First-principles data

Hf3Ti5In2 (C2)
functional: optB88-vdW
remark: doubtful: it includes the strain energy of another functional's geometry
Ti₄In–Hf₄In mixing energy (Immm endmembers as reference): 20.04 meV atom⁻¹